Calculated properties

With r2SCAN, we obtain for TaFeCoBe [F-43m] a magnetic moment per formula unit of 0.00 μB.
With r2SCAN, we obtain for BaGdO3 [R-3c, No. 167] a magnetic moment per formula unit of 6.0 μB.
With rev-vdW-DF2, we obtain for Cl6Sn2Zn [R3, No. 146] a magnetic moment per formula unit of 0.00 μB.
With r2SCAN, we obtain for N6Nb2Pm3 [I4/mmm, No. 139] (remark: 4f moments left out) a magnetic moment per formula unit of 0.00 μB.
Calculations on Fe9Si2Sn [Immm, No. 71] with PBEsol (remark: another spin order may be lower) yield a magnetic moment per formula unit of 15.22 μB.
With r2SCAN, we obtain for I3MgTl [Pnma, No. 62] a magnetic moment per formula unit of 0.00 μB.
With r2SCAN, we obtain for C4HfNb4Sn [R3m, No. 160] a magnetic moment per formula unit of 0.00 μB.
Calculations on F6NaV [R-3, No. 148] with r2SCAN+U yield a magnetic moment per formula unit of 0.00 μB.
Calculations on Cl6FeGa [P2/c, No. 13] with r2SCAN+U yield a magnetic moment per formula unit of 0.00 μB.
With r2SCAN, we obtain for AuTi3Zn2 [P4/mmm, No. 123] a magnetic moment per formula unit of 0.00 μB.
Calculations on pseudowollastonite-type BaGeO3 with HSE06 yield a magnetic moment per formula unit of 0.00 μB.
Calculations on NaFeCrF6 [P321] with r2SCAN+U yield a magnetic moment per formula unit of 5.00 μB.
Calculations on B3Ru7 [P63mc, No. 186] with r2SCAN yield a magnetic moment per formula unit of 0.00 μB.
With PBE+U, we obtain for EuPdCd [Pnma] a magnetic moment per formula unit of 7.14 μB.
With PBEsol, we obtain for CoCr8 [C2/m, No. 12] (remark: another spin order may be lower) a magnetic moment per formula unit of 2.27 μB.
Calculations on BeCdSi2P4 [I-4] with HSE06 yield a magnetic moment per formula unit of 0.00 μB.
Calculations on Ca2Pt [Fm-3m, No. 225] with r2SCAN+rVV10 yield a magnetic moment per formula unit of 0.00 μB.
With r2SCAN+rVV10, we obtain for Cs3P2Ru4Si2Y [Cmcm, No. 63] a magnetic moment per formula unit of 0.00 μB.
With r2SCAN, we obtain for O4Rb3Ta [Cm, No. 8] a magnetic moment per formula unit of 0.00 μB.
With HSE06, we obtain for Cu5W [R32, No. 155] (remark: another spin order may be lower) a magnetic moment per formula unit of 1.66 μB.
With HSE06, we obtain for MnIrPtAl [F-43m] (remark: another spin order may be lower) a magnetic moment per formula unit of 5.04 μB.
With optB88-vdW, we obtain for CuF6Hf [R-3, No. 148] (remark: another spin order may be lower) a magnetic moment per formula unit of 1.00 μB.
Calculations on CoTa3W2 [Cmmm, No. 65] with PBEsol (remark: another spin order may be lower) yield a magnetic moment per formula unit of 0.81 μB.
With r2SCAN+rVV10, we obtain for CdNaRbSe2 [Cccm, No. 66] a magnetic moment per formula unit of 0.00 μB.
Calculations on CuLuO2 [P63/mmc, No. 194] with r2SCANh yield a magnetic moment per formula unit of 0.00 μB.
With WC, we obtain for double perovskite Ba2CaIrO6 (remark: not the ground state) a magnetic moment per formula unit of 2.59 μB.
Calculations on Sr3CaNp2N6 [C2/m] with r2SCAN yield a magnetic moment per formula unit of 0.00 μB.
With r2SCAN, we obtain for Rb26Si6O25 [P-1] a magnetic moment per formula unit of 0.00 μB.
Calculations on BMnW [Cmcm, No. 63] with r2SCAN yield a magnetic moment per formula unit of 0.00 μB.
With r2SCAN+U, we obtain for NiO6PtRa2 [P-3m1, No. 164] a magnetic moment per formula unit of 0.00 μB.
Calculations on BiSiF6 [R32] with r2SCAN+rVV10 yield a magnetic moment per formula unit of 0.00 μB.
Calculations on Co7Mo3TaW2 [R3m, No. 160] with PBEsol (remark: another spin order may be lower) yield a magnetic moment per formula unit of 1.55 μB.